First-principles data

At the MACE-MPA-0 (machine-learned potential) level, ordered Hf0.5Zr1.5SnN (P3m1) shows a lowest optical phonon at the zone centre (negative if imaginary) of 58.26 cm⁻¹.
At the AM05 level, a rock-salt SrS(001) slab (Fm-3m) (9.0 Å thick) shows a theoretical smallest direct gap of 2.626 eV. As measured, bulk SrS (NaCl structure, Fm-3m) has a smallest direct gap of 4.83 eV (2 K, at X).
At the r²SCAN level, BaYCuS3 (P2_1/m) shows a band centre from the valence band top (filled shells, S 3p) of -3.12 eV.
At the r²SCAN level, Au3Cd (I4/mmm) shows a plasma frequency of 7.29 eV, a rms Fermi velocity of 12.7 ×10⁵ m/s, a resistivity times mean free path of 12.3 ×10⁻¹⁶ Ω m², a lowest plasma frequency of 6.43 eV, a highest plasma frequency of 7.69 eV and a resistivity times mean free path along best axis of 11.2 ×10⁻¹⁶ Ω m².
According to r2SCAN+rVV10, WSi2(110) grown on SiS2(010) has a shortest distance across of 2.43 Å and an interface dipole of -0.0592 eV.
At the HSE06 level, Fr2NbSCl5 (I4mm) shows a theoretical band gap of 3.04 eV.
According to r²SCAN, CaFe2Si2 (I4/mmm) has a density of 4.37 g/cm³, an energy above competing phases of 33 meV/atom, a cohesive energy of 4.50 eV/atom and a states at Fermi level of 0.37 per eV per atom.
According to EAM (force field), Co2Cu5 (C2/m) (remark: without LO-TO splitting) has a highest zone-center phonon frequency of 290 cm-1.